DFT results

| Compound | Symmetry | Theory | Constant-volume specific heat (Cv, 298 K) [J/g·K] |
|---|---|---|---|
| stibioclaudetite (SbAsO3) | - | r²SCAN+rVV10 | 0.396 |
| Gd2SiO4Te | Pbcm | r2SCAN | 0.287 |
| sodium orthotitanate | P-1 | r2SCAN | 0.900 |
| MgCu2SiSe2S2 | C2 | r2SCAN | 0.446 |
| KNaO | P4/nmm | r2SCAN | 0.873 |
| Eu(CH3ON)2(HCO2)3 | C2 | r2SCAN | 0.806 |
| NaMn(SCN)3·3H2O | P-3 | r²SCAN+rVV10 | 1.06 |
| lead cyanamide | Pnma | r²SCAN+rVV10 | 0.287 |
| Ag2Cr2SnS6 | C2/m | r2SCAN | 0.390 |
| Lu3Gd5O12 | I212121 | r2SCAN | 0.273 |
| RbAs | P212121 | r²SCAN+rVV10 | 0.303 |
| AuLa3O6 | P2/m | r2SCAN | 0.293 |
| HgAgF4 | I4/mcm | r2SCAN | 0.352 |
| AlNiNd3S7 | P63 | r2SCAN | 0.365 |
| ordered GeTe0.75Se0.25 | R3m | r²SCAN+rVV10 | 0.258 |
| ZrYO3 | C2 | r2SCAN | 0.438 |
| Ca4AsPO | I4mm | r2SCAN | 0.563 |
| AlNiDy3S7 | P63 | r2SCAN | 0.339 |
| fluorite-type radium fluoride | - | r2SCAN | 0.267 |
| Cr4AlCuS8 | F-43m | r2SCAN | 0.546 |
| La3O3S | R-3 | r2SCAN | 0.312 |
| Mg3HgS4 | Pmn21 | r2SCAN | 0.443 |
| CoCs2O3 | Cmce | r²SCAN+U | 0.343 |
| Hf2N2S | P63/mmc | r2SCAN | 0.233 |
| Sr2GeTe2S2 | P21/m | r²SCAN+rVV10 | 0.291 |
| BiTiNbO6 | P1 | r2SCAN | 0.389 |
| MoGaO3 | C2/c | r²SCAN+U | 0.437 |
| Ca3Al3N5 | P-1 | r2SCAN | 0.726 |
| Sr3PbF8 | I4/mmm | r2SCAN | 0.441 |